Simulation summary

SiAsTe3 [R-3, #148]; r2SCAN + spin-orbit coupling (remark: The undoped crystal's own electrons and holes change the coefficient by 10 μV/K or more up to 10¹⁸ per cm³ at 600 K and up to 10¹⁹ at 900 K, and the second set's often at heavier doping and lower temperature too. Those values hang on the gap, and on giving electrons and holes the same relaxation time. r2SCAN usually makes a gap too narrow. HSE06 gives these bands a gap of 0.89 eV); intrinsic a-axis conductivity normalised by the relaxation time τ at 600 K: 0.013 ×10¹⁸ per Ω m s; intrinsic a-axis conductivity normalised by the relaxation time τ at 900 K: 0.21 ×10¹⁸ per Ω m s; intrinsic σ/τ along c at 600 K: 0.0067 ×10¹⁸ per Ω m s; intrinsic σ/τ along c at 900 K: 0.13 ×10¹⁸ per Ω m s
Ag2HgSiSe2S2 [C2]; HSE06 + spin-orbit coupling; intrinsic σ/τ along the most conductive axis at 900 K: 0.0034 ×10¹⁸ per Ω m s; second-highest principal conductivity over scattering time at 900 K without doping: 0.0033 ×10¹⁸ per Ω m s; smallest eigenvalue of the σ/τ tensor at zero doping and 900 K: 0.0021 ×10¹⁸ per Ω m s
Al2Te5 [C2/m, #12]; HSE06 + spin-orbit coupling; intrinsic σ/τ along the most conductive axis at 900 K: 0.0034 ×10¹⁸ per Ω m s; second-highest principal conductivity over scattering time at 900 K without doping: 0.0013 ×10¹⁸ per Ω m s; smallest eigenvalue of the σ/τ tensor at zero doping and 900 K: 0.00057 ×10¹⁸ per Ω m s
Bi4Te5S [Cm, #8]; HSE06 + spin-orbit coupling; relaxation-time-normalized electrical conductivity of the undoped crystal at 300 K: 0.62 ×10¹⁸ per Ω m s; relaxation-time-normalized electrical conductivity of the undoped crystal at 600 K: 2.8 ×10¹⁸ per Ω m s; relaxation-time-normalized electrical conductivity of the undoped crystal at 900 K: 5.7 ×10¹⁸ per Ω m s
3R-AgInO2; r2SCAN + spin-orbit coupling (remark: The undoped crystal's own electrons and holes change the coefficient by 10 μV/K or more up to 10¹⁸ per cm³ at 600 K and up to 10¹⁹ at 900 K, and the second set's often at heavier doping and lower temperature too. Those values, of which some even have their sign reversed, hang on the gap, and on giving electrons and holes the same relaxation time. r2SCAN usually makes a gap too narrow. HSE06 gives these bands a gap of 1.61 eV); relaxation-time-normalized electrical conductivity of the undoped crystal at 600 K: 0.014 ×10¹⁸ per Ω m s; relaxation-time-normalized electrical conductivity of the undoped crystal at 900 K: 0.22 ×10¹⁸ per Ω m s
HoCuGe [P63/mmc]; HSE06 hybrid DFT; intrinsic a-axis conductivity normalised by the relaxation time τ at 300 K: 230 ×10¹⁸ per Ω m s; intrinsic a-axis conductivity normalised by the relaxation time τ at 600 K: 230 ×10¹⁸ per Ω m s; intrinsic a-axis conductivity normalised by the relaxation time τ at 900 K: 230 ×10¹⁸ per Ω m s; intrinsic σ/τ along c at 300 K: 75 ×10¹⁸ per Ω m s; intrinsic σ/τ along c at 600 K: 79 ×10¹⁸ per Ω m s; intrinsic σ/τ along c at 900 K: 87 ×10¹⁸ per Ω m s
NaSmTe2 [R-3m]; HSE06 hybrid DFT; intrinsic a-axis conductivity normalised by the relaxation time τ at 900 K: 0.00032 ×10¹⁸ per Ω m s; intrinsic σ/τ along c at 900 K: 0.00018 ×10¹⁸ per Ω m s
Mo3Al8 [C2/m]; r2SCAN + spin-orbit coupling (remark: The undoped crystal's own electrons and holes change the coefficient by 10 μV/K or more up to 10²⁰ per cm³ at 300 K, up to 10²¹ at 600 K and up to 10²¹ at 900 K, and the second set's often at heavier doping and lower temperature too. Those values, of which some even have their sign reversed, hang on the overlap, and on giving electrons and holes the same relaxation time. HSE06 gives these bands a gap of 0.18 eV); intrinsic σ/τ along the most conductive axis at 300 K: 7.5 ×10¹⁸ per Ω m s; intrinsic σ/τ along the most conductive axis at 600 K: 13 ×10¹⁸ per Ω m s; intrinsic σ/τ along the most conductive axis at 900 K: 19 ×10¹⁸ per Ω m s; second-highest principal conductivity over scattering time at 300 K without doping: 5.4 ×10¹⁸ per Ω m s; second-highest principal conductivity over scattering time at 600 K without doping: 9.0 ×10¹⁸ per Ω m s; second-highest principal conductivity over scattering time at 900 K without doping: 13 ×10¹⁸ per Ω m s
Ca2ZnSb2 [Cmc21]; r2SCAN + spin-orbit coupling (remark: The undoped crystal's own electrons and holes change the coefficient by 10 μV/K or more up to 10¹⁸ per cm³ at 600 K and up to 10¹⁹ at 900 K, and the second set's often at heavier doping and lower temperature too. Those values, of which some even have their sign reversed, hang on the gap, and on giving electrons and holes the same relaxation time. r2SCAN usually makes a gap too narrow. HSE06 gives these bands a gap of 0.49 eV); intrinsic a-axis conductivity normalised by the relaxation time τ at 300 K: 0.0031 ×10¹⁸ per Ω m s; intrinsic a-axis conductivity normalised by the relaxation time τ at 600 K: 0.22 ×10¹⁸ per Ω m s; intrinsic a-axis conductivity normalised by the relaxation time τ at 900 K: 1.2 ×10¹⁸ per Ω m s; σb/τ (undoped, 600 K): 0.078 ×10¹⁸ per Ω m s; σb/τ (undoped, 900 K): 0.39 ×10¹⁸ per Ω m s
monoclinic PdSe2; r2SCAN + spin-orbit coupling (remark: The undoped crystal's own electrons and holes change the coefficient by 10 μV/K or more up to 10¹⁹ per cm³ at 300 K, up to 10²⁰ at 600 K and up to 10²¹ at 900 K, and the second set's often at heavier doping and lower temperature too. Those values, of which some even have their sign reversed, hang on the gap, and on giving electrons and holes the same relaxation time. r2SCAN usually makes a gap too narrow. HSE06 gives these bands a gap of 0.71 eV); smallest eigenvalue of the σ/τ tensor at zero doping and 300 K: 0.12 ×10¹⁸ per Ω m s; smallest eigenvalue of the σ/τ tensor at zero doping and 600 K: 1.8 ×10¹⁸ per Ω m s; smallest eigenvalue of the σ/τ tensor at zero doping and 900 K: 6.0 ×10¹⁸ per Ω m s
Sr3Al2MoO9 [P-3m1, #164]; r2SCAN + spin-orbit coupling; relaxation-time-normalized electrical conductivity of the undoped crystal at 900 K: 0.00051 ×10¹⁸ per Ω m s
ScIrSi [Pnma]; r2SCAN + spin-orbit coupling (remark: The undoped crystal's own electrons and holes change the coefficient by 10 μV/K or more up to 10²¹ per cm³ at 300 K, up to 10²¹ at 600 K and up to 10²¹ at 900 K, and the second set's often at heavier doping and lower temperature too. Those values, of which some even have their sign reversed, hang on the overlap, and on giving electrons and holes the same relaxation time. HSE06 gives these bands no gap); relaxation-time-normalized electrical conductivity of the undoped crystal at 300 K: 64 ×10¹⁸ per Ω m s; relaxation-time-normalized electrical conductivity of the undoped crystal at 600 K: 66 ×10¹⁸ per Ω m s; relaxation-time-normalized electrical conductivity of the undoped crystal at 900 K: 69 ×10¹⁸ per Ω m s